{"compound": "C₈H₉NSe", "space_group": "P1̄, #2", "system": "biaxial ε_∥ = +1.5%, (001) plane", "method": "rVV10", "longest distance from N to its first shell of neighbours [Å]": 1.040, "strain normal to the (001) plane [%]": -2.627}